Simulation summary

Al3 Ir1 (P6<sub>3</sub>/mmc, No. 194), at 300 kelvin by r²SCAN → cubic forces at classical thermal displacements percent of harmonic 16, four phonon percent of heat carrying phonons scattering 5, tunnelling percent of conductivity 6
omega-Hf, at 600 kelvin by r²SCAN → cubic forces at classical thermal displacements percent of harmonic 18, four phonon percent of heat carrying phonons scattering 19, tunnelling percent of conductivity 2
O4 S1 Sr1 (P2<sub>1</sub>/c, No. 14), at 300 kelvin by r²SCAN → cubic forces at classical thermal displacements percent of harmonic 13
Ir3 Si1 (I4/mcm, No. 140), at 600 kelvin by r²SCAN → cubic forces at classical thermal displacements percent of harmonic 19, four phonon percent of heat carrying phonons scattering 27, tunnelling percent of conductivity 11
La1 O4 P1 (Cmcm, No. 63), at 600 kelvin by r²SCAN → cubic forces at classical thermal displacements percent of harmonic 19, four phonon percent of heat carrying phonons scattering 18, tunnelling percent of conductivity 9
Ba3 Mn2 S6 (I4/mmm, No. 139), at 300 kelvin by r2SCAN+rVV10 → cubic forces at classical thermal displacements percent of harmonic 22, four phonon percent of heat carrying phonons scattering 8, tunnelling percent of conductivity 7
Ba1 Mg2 S3 (Immm, No. 71), at 300 kelvin by r²SCAN → cubic forces at classical thermal displacements percent of harmonic 19, four phonon percent of heat carrying phonons scattering 10, tunnelling percent of conductivity 7
B4 La5 N9 (Pbcm, No. 57), at 600 kelvin by r²SCAN → cubic forces at classical thermal displacements percent of harmonic 19, four phonon percent of heat carrying phonons scattering 20, tunnelling percent of conductivity 43
Se2 Si1 Sr2 Te2 (P2<sub>1</sub>/m, No. 11), at 300 kelvin by r2SCAN+rVV10 → cubic forces at classical thermal displacements percent of harmonic 18, four phonon percent of heat carrying phonons scattering 26, tunnelling percent of conductivity 27
Mo3 S4 Se4 W1 (P3m1, No. 156), at 300 kelvin by r2SCAN+rVV10 → cubic forces at classical thermal displacements percent of harmonic 12, four phonon percent of heat carrying phonons scattering 2, tunnelling percent of conductivity 0.00
O6 Pt1 Sr1 W1 (P312, No. 149), at 600 kelvin by r²SCAN → cubic forces at classical thermal displacements percent of harmonic 22, four phonon percent of heat carrying phonons scattering 10, tunnelling percent of conductivity 13
BaCa(CO3)2 (P21/m), at 300 K by r²SCAN → cubic forces at classical thermal displacements percent of harmonic 14
Cr2(PO4)(P2O7) (C2/c), at 600 K by r2SCAN+U → cubic forces at classical thermal displacements percent of harmonic 20, four phonon percent of heat carrying phonons scattering 25, tunnelling percent of conductivity 24
Ni1 O6 Si2 Sr1 (C2/c, No. 15), at 600 kelvin by r2SCAN+U → cubic forces at classical thermal displacements percent of harmonic 19, four phonon percent of heat carrying phonons scattering 11, tunnelling percent of conductivity 19
As2 Sr3 (Pnma, No. 62), at 300 kelvin by r2SCAN+rVV10 → cubic forces at classical thermal displacements percent of harmonic 17, four phonon percent of heat carrying phonons scattering 7, tunnelling percent of conductivity 14
Mo2Te3Se (P3m1), at 600 K by r2SCAN+rVV10 → cubic forces at classical thermal displacements percent of harmonic 19, four phonon percent of heat carrying phonons scattering 5, tunnelling percent of conductivity 1